## La2Ga3AlN6 (space group P1)
DFT (r2SCAN) results
unit cell volume: 165.4 Å³
number of formula units Z: 1
volume per atom: 13.78 Å³

## CsEuW2O8 (space group C2/c)
DFT (r2SCAN) results
volume of the conventional unit cell (48 atoms): 677.3 Å³